Calculated properties

Formula  Space group  Method  Calculated band gap [eV]
monoclinic RuTl2RbF8  P2/m, #10  DFT-r2SCAN  0.60
orthorhombic BiTi2As3  Fmm2, #42  HISS  0.00